First-principles data

According to HSE, antiperovskite Ca3SnO (Pm-3m) (+1.5% biaxial strain in the (111) plane, other dimensions held) has a computed direct band gap of 0.431 eV, an energy difference ΔE with respect to the unstrained lattice of 4.719 meV/atom and an avg. in-plane stress (+ = tension) of 2.164 GPa.
At the r2SCAN+rVV10 level, ZrS2 monolayer in contact with Pb (110) shows an unrelaxed W_sep of 0.539 J/m², an out-of-plane spacing between the 2D layer and the electrode of 2.77 Å, a contact work function of 3.75 eV and an E_vac(with sheet) − E_vac(without sheet) of 1.50 eV.
According to r²SCAN, the 119Sn Mössbauer spectrum of Ba2SnGe (Amm2) has a Sn IS vs. CaSnO3 or SnO2 of 1.99 mm/s, a nuclear quadrupole splitting of Sn of 1.81 mm/s, a principal component of the electric field gradient at the tin site of -20.1 ×10²¹ V/m² and a ηQ(Sn) of 0.73.
According to r2SCAN+rVV10, Ba4ZnGa (P4/mmm) has a colour parameter L* of 79, an a* of -1, a color parameter b* of 10 and a C* of 10.
At the r2SCAN+rVV10 level, CsKCeS3 (C2/c) shows an occupied Ce 4f band centre relative to the VBM of -0.63 eV, an electron occupation of the 3p subshell per sulfur atom of 4.8 and an occupied S 3p band centre relative to the VBM of -1.02 eV.
At the GGA-PBEsol level, AuInSn (C2/m) shows a density of states within about 0.4 eV of the Fermi energy of 0.432 states/eV per atom, a G_Hill of 12.12 GPa, an isotropic Young's modulus in the Voigt–Reuss–Hill (VRH) scheme of 34.16 GPa, a Voigt-Reuss-Hill Poisson ratio ν_VRH of 0.409, a polycrystalline longitudinal elastic wave velocity vl of 2.828 km/s and a polycrystalline shear wave velocity of 1.108 km/s.
According to r²SCAN, KNb2S4 (Imm2) has a net magnetic moment μ of 0.00 μ_B/atom.
At the r2SCAN+rVV10 level, RbCu2Br3 (Cmcm) shows a C44 of 12.1 GPa, a C55 of 16.7 GPa and a C66 of 6.8 GPa.
At the r²SCAN level, In2MoTeO8 (Cmmm) shows a λ at the reflectance dip of 500 nm and a reflectivity at the dip wavelength of 12 %.
At the r2SCAN+rVV10 with HSE06 band edges level, MoSSe monolayer (Se side down) in contact with Al (111) (remark: this method failed a lab check: a barrier's change between two contacts, against spectra) shows an n-type SBH of 0.695 eV and a p-type SBH of 1.252 eV.
At the r2SCAN+rVV10 level, CaUI6 (C2/c) shows a μ0M of 0.067 T.
According to r2SCAN+rVV10, Bi2WO4(TeO3)2 (C2/c) has a bulk modulus of 63 GPa.
According to r²SCAN, Sr3Ga2Al4 (P-6m2) has a Sr 4d PDOS at EF (states/eV/Sr atom) of 0.35, a Ga 4s PDOS at EF (states/eV/Ga atom) of 0.003, a Ga 4p PDOS at EF (states/eV/Ga atom) of 0.34 and an Al 3p PDOS at EF (states/eV/Al atom) of 0.32.
At the HSE06 + spin-orbit coupling level, holes in Ba3Hf2O7 (I4/mmm) shows a peak relaxation-time-normalized power factor at 300 K of 26 ×10¹⁰ W/(m K² s), a peak relaxation-time-normalized power factor at 600 K of 37 ×10¹⁰ W/(m K² s) and a peak relaxation-time-normalized power factor at 900 K of 41 ×10¹⁰ W/(m K² s).
According to r2SCAN+rVV10 with HSE06 band edges, a cubic CoSi2 (111)/orthorhombic Ag2GeS3 (010) stack (remark: this method failed a lab check: a barrier's change between two metals on one substrate) has an n-type SBH of 0.23 eV and a p-type SBH of 1.39 eV.
According to r2SCAN+U, BaEu2Mn2O7 (Cmcm) has a Ba 5d PDOS at EF (states/eV/Ba atom) of 0.010, a Eu 5d PDOS at EF (states/eV/Eu atom) of 0.033, a Eu 4f PDOS at EF (states/eV/Eu atom) of 3.04, a Mn 3d PDOS at EF (states/eV/Mn atom) of 0.22 and an O 2p PDOS at EF (states/eV/O atom) of 0.099.